{"compound": "Rb2UBr6", "space_group": "Fm-3m", "method": "HLE17", "total spin moment [μB per formula unit]": 2.00}
{"compound": "KBa3Sr2Mn6O18", "space_group": "P63/mcm", "method": "r²SCAN", "total spin moment [μB per formula unit]": 0.00}
{"compound": "InGaN2", "space_group": "Pna21", "method": "r²SCAN", "total spin moment [μB per formula unit]": 0.00}
{"compound": "L12 PdPt3", "method": "r²SCAN", "total spin moment [μB per formula unit]": 1.2}
{"compound": "AgFePdF6", "space_group": "R3", "method": "r2SCAN+U", "total spin moment [μB per formula unit]": 3.00}
{"compound": "Pd4Cu5", "space_group": "I4/mmm", "method": "r²SCAN", "total spin moment [μB per formula unit]": 0.00}
{"compound": "Hf4S5", "space_group": "Pmn21", "method": "r2SCAN+rVV10", "total spin moment [μB per formula unit]": 0.00}
{"compound": "BiCr2Te4", "space_group": "P2/m", "method": "r²SCAN", "total spin moment [μB per formula unit]": 7.0}
{"compound": "BaIrSi3", "space_group": "I4mm", "method": "r²SCAN", "total spin moment [μB per formula unit]": 0.00}
{"compound": "MnGe3Se4", "space_group": "R3m", "method": "r2SCAN+rVV10", "total spin moment [μB per formula unit]": 0.00}
{"compound": "CrSnSbO6", "space_group": "P42nm", "method": "r2SCAN+U", "total spin moment [μB per formula unit]": 0.00}
{"compound": "Zn2Co2CuO5", "space_group": "Amm2", "method": "GGA-PBEsol", "remark": "another spin order may be lower", "total spin moment [μB per formula unit]": 3.79}